Computed values

r²SCAN+rVV10 predicts that monoclinic Mg₂Sn₂AsP₃ (space group C2) has a rms displacement along one axis at 0 K (Mg) of 0.061 Å, a rms displacement along one axis at 0 K (Sn) of 0.039 Å, a rms displacement along one axis at 0 K (As) of 0.044 Å and a rms displacement along one axis at 0 K (P) of 0.052 Å.

r²SCAN+U+rVV10 gives Na2VBr2Cl2 (space group Cmmm) a hole mass (along c) of 11 m_e, a hole mass (along b) of 24 m_e and a hole mass (along a) of 40 m_e.